{"compound": "AlCoMnTa", "space_group": "#216", "system": "free holes", "method": "HSE06 with spin–orbit coupling", "(PF/τ)_max (300 K, abs(S) ≥ 100 μV/K) [×10¹⁰ W/(m K² s)]": 10}
{"compound": "Al₂Ca₃P₄", "space_group": "#58", "measured": "Al2Ca3P4 (monoclinic, C2/c): density 2.474 g/cm³ (200 K, calculated from X-ray cell)", "method": "DFT (r2SCAN)", "E above hull [meV/atom]": 0.0, "cohesive energy [eV atom⁻¹]": 4.19, "density ρ [g/cc]": 2.47}